* rhombohedral CaF6Ru (R-3, rhombohedral), Mössbauer hyperfine parameters of 99Ru: r2SCAN isomer shift against Ru metal (Ru) -0.33 mm/s, quadrupole coupling (Ru) 1.94 mm/s, field gradient Vzz (Ru) 25.0 ×10²¹ V/m², field gradient's asymmetry (Ru) 0.05
* tetragonal B2Ru2Y (I4/mmm, tetragonal), Mössbauer hyperfine parameters of 99Ru: r2SCAN isomer shift against Ru metal (Ru) -0.09 mm/s, quadrupole coupling (Ru) 1.19 mm/s, field gradient Vzz (Ru) 15.3 ×10²¹ V/m², field gradient's asymmetry (Ru) 0.00
* monoclinic F5RbRu (C2/c, monoclinic), Mössbauer hyperfine parameters of 99Ru: r2SCAN isomer shift against Ru metal (Ru) -0.38 mm/s, quadrupole coupling (Ru) -1.50 mm/s, field gradient Vzz (Ru) -19.3 ×10²¹ V/m², field gradient's asymmetry (Ru) 0.56
* tetragonal RuTa2Ti (I4/mmm, tetragonal), Mössbauer hyperfine parameters of 99Ru: r2SCAN isomer shift against Ru metal (Ru) -0.01 mm/s, quadrupole coupling (Ru) -0.34 mm/s, field gradient Vzz (Ru) -4.43 ×10²¹ V/m², field gradient's asymmetry (Ru) 0.00
* monoclinic La5Ru2 (C2/c, monoclinic), Mössbauer hyperfine parameters of 99Ru: r2SCAN isomer shift against Ru metal (Ru) 0.15 mm/s, quadrupole coupling (Ru) 0.90 mm/s, field gradient Vzz (Ru) 11.6 ×10²¹ V/m², field gradient's asymmetry (Ru) 0.24
* filled skutterudite NdRu4Sb12, Mössbauer hyperfine parameters of 99Ru: r2SCAN isomer shift against Ru metal (Ru) -0.50 mm/s, quadrupole coupling (Ru) 0.45 mm/s, field gradient Vzz (Ru) 5.86 ×10²¹ V/m², field gradient's asymmetry (Ru) 0.00
* Mg8RuIr2 (Immm), 99Ru Mössbauer spectrum: r2SCAN isomer shift against Ru metal (Ru) -0.48 mm/s, quadrupole coupling (Ru) -0.28 mm/s, field gradient Vzz (Ru) -3.67 ×10²¹ V/m², field gradient's asymmetry (Ru) 0.79
* orthorhombic CRu2SiY (Cmcm, orthorhombic), Mössbauer hyperfine parameters of 99Ru: r2SCAN isomer shift against Ru metal (Ru) -0.12 mm/s, quadrupole coupling (Ru) -0.65 mm/s, field gradient Vzz (Ru) -8.42 ×10²¹ V/m², field gradient's asymmetry (Ru) 0.52
* PtRuO4 (I41md), 99Ru Mössbauer spectrum: r2SCAN isomer shift against Ru metal (Ru) -0.24 mm/s, quadrupole coupling (Ru) 0.95 mm/s, field gradient Vzz (Ru) 12.3 ×10²¹ V/m², field gradient's asymmetry (Ru) 0.48
* trigonal Ga3Rh2Ru (P-3m1, trigonal), Mössbauer hyperfine parameters of 99Ru: r2SCAN isomer shift against Ru metal (Ru) -0.65 mm/s, quadrupole coupling (Ru) -0.02 mm/s, field gradient Vzz (Ru) -0.32 ×10²¹ V/m², field gradient's asymmetry (Ru) 0.00
* monoclinic F5NiRu (C2/c, monoclinic), Mössbauer hyperfine parameters of 99Ru: r2SCAN isomer shift against Ru metal (Ru) -0.79 mm/s, quadrupole coupling (Ru) -0.97 mm/s, field gradient Vzz (Ru) -12.6 ×10²¹ V/m², field gradient's asymmetry (Ru) 0.39
* Ru2CrAl (P4/mmm), 99Ru Mössbauer spectrum: r2SCAN isomer shift against Ru metal (Ru) -0.21 mm/s, quadrupole coupling (Ru) -0.32 mm/s, field gradient Vzz (Ru) -4.18 ×10²¹ V/m², field gradient's asymmetry (Ru) 0.52